Computed values

Cs2C2O4 (caesium oxalate) in P21/c, small electron polaron
functional: r2SCAN meta-GGA
remark: the carrier may be free
trapping energy: 1.65 eV
level below conduction band: 3.25 eV
distortion energy: 1.60 eV

MgHgSe2 in P-4m2, self-trapped electron
functional: r2SCAN+rVV10
remark: no self-trapped carrier was found
trapping energy: 0.00 eV

Ag10Si3S11 in P-1, small electron polaron
functional: r2SCAN meta-GGA
remark: no self-trapped carrier was found
trapping energy: 0.00 eV

KH (potassium hydride) in Fm-3m, small electron polaron
functional: r2SCAN meta-GGA
remark: no self-trapped carrier was found
trapping energy: 0.00 eV

KNdS2 in R-3m, self-trapped electron
functional: r2SCAN+rVV10
remark: no self-trapped carrier was found
trapping energy: 0.00 eV

YAlF6 in Fm-3m, self-trapped electron
functional: r2SCAN meta-GGA
trapping energy: 0.46 eV
level below conduction band: 1.97 eV
distortion energy: 1.51 eV

Li2Mg2S3O12 in Pbcn, self-trapped hole (STH)
functional: r2SCAN meta-GGA
trapping energy: 1.05 eV
level above valence band: 2.71 eV
distortion energy: 1.66 eV

K4(H2P2O7)2·H2O in C2/c, self-trapped hole (STH)
functional: r2SCAN meta-GGA
trapping energy: 1.63 eV
level above valence band: 3.49 eV
distortion energy: 1.86 eV